Computed values

Formula & Symmetry & Case & Theory & Remark & Result \\
\hline
monoclinic ordered Ga$_{0.125}$Al$_{0.875}$N & Cm, monoclinic & - & DFT-r2SCAN & - & largest longitudinal e 1.37 C/m²; largest longitudinal d 4.5 pC/N; largest shear d 5.5 pC/N; size of hydrostatic d 0.7 pC/N; largest longitudinal g 50.1 mV m/N; largest thickness coupling k2 5.5 % \\
monoclinic Ba$_2$WO$_3$F$_4$ & Cc, monoclinic & at a temperature of 300 K & DFT-r2SCAN & - & lattice thermal conductivity within one 100 nm grain (a) 1.1 W/(m K); lattice thermal conductivity within one 100 nm grain (b) 0.89 W/(m K); lattice thermal conductivity within one 100 nm grain (c) 1.7 W/(m K) \\
(101) tetragonal MnCrGeO$_6$ surface & P4$_2$nm, tetragonal & O termination above Ge, O, O and Mn and, on the other side, O termination above Cr, O, O and Mn & r2SCAN+U & - & mean surface energy 1.28 J/m²; filled surface states above valence top 0.35 eV; mean tensile surface stress averaged over directions -0.7 N/m \\
(101) monoclinic BaV$_4$O$_9$ surface & P2/c, monoclinic & half a plane of BaO$_5$ termination above 2 O, from the bulk band edges & r2SCAN+U & - & surface electron affinity 4.4 eV \\
C9H15NO7 & Cc & - & DFT-HSE06 & - & calculated band gap 6.5 eV \\
HP2-silicon(IV) sulfide & - & Si$_{\mathrm{i}}$ center, at the defect's most favorable μ limit & r2SCAN with HSE06 band edges & - & formation energy with Fermi level at valence band top (charge -2) 9.22 eV \\
monoclinic Ca$_3$Ir$_4$In$_7$ & C2/m, monoclinic & - & DFT-r2SCAN & - & resistivity times mean free path along worst axis 32.8 ×10⁻¹⁶ Ω m² \\
rhombohedral Hf$_2$VMo$_2$ & R$\bar{3}$m, rhombohedral & +2.4% uniaxial strain parallel to [11$\bar{2}$0] & DFT-HSE06 & - & lowest optical phonon at the zone centre (negative if imaginary) 115.6 cm⁻¹ \\
orthorhombic WCr$_3$B$_2$ & Fmm2, orthorhombic & - & DFT-r2SCAN & - & permittivity at 633 nm (ε1) 6.1; permittivity at 633 nm (ε2) 32 \\
2H-AgInO2 & P63/mmc & - & DFT-r2SCAN & - & rms displacement along one axis at 298 K (Ag) 0.120 Å; rms displacement along one axis at 298 K (In) 0.075 Å; rms displacement along one axis at 298 K (O) 0.083 Å \\
cubic LuIr$_2$(100)/orthorhombic Ca$_3$Ti$_2$O$_7$(100) interface & - & - & r2SCAN+rVV10 & this method failed a lab check: work of separation & work of separation 1.90 J/m² \\
monoclinic BaZrGe$_2$O$_7$ & C2, monoclinic & n-type carriers & r2SCAN + SOC & - & highest power factor over relaxation time (with a coefficient of at least 100 microvolt per K, 300 K) 2.9 ×10¹⁰ W/(m K² s); highest power factor over relaxation time (with a coefficient of at least 100 microvolt per K, 600 K) 7.6 ×10¹⁰ W/(m K² s) \\
cubic VFeNiSi & F$\bar{4}$3m, cubic & - & DFT-r2SCAN & - & volume 11 Å³ per atom \\
wurtzite CdS & P63mc & - & r2SCAN+rVV10 & - & spontaneous polarisation 52.6 μC/cm²; switching barrier upper bound 69.6 meV/atom; polar well depth upper bound 69.6 meV/atom; ideal switching field upper bound 21.0 MV/cm; non-polar reference's energy above the crystal 69.6 meV/atom \\
monoclinic Nb$_3$VSe$_{10}$ & Pm, monoclinic & biaxially strained by -1% in the (001) plane & DFT (LDA) & - & density of states within about 0.4 eV of the Fermi level 0.241 states/eV per atom \\
Ni$_3$GeTe$_2$ & - & 2D form & LDA+SOC & - & density of states within about 0.2 eV of the Fermi level 0.570 states/eV per atom \\